crystal; space group; method; result
monoclinic Li2ZnSiS2Se2; C2, monoclinic; r2SCAN+SOC; "volume of the unit cell (Z = 2) 330.5 Å³; volume per atom 20.66 Å³"
monoclinic Ba2V4Te3O18; C2/c, monoclinic; HSE06+D3; "volume of the unit cell 1574 Å³; number of formula units Z 4"